CUBICON-type Na3VP3O9N | HSE06 | sizes of the largest moments within atomic spheres (V) 1.56 μB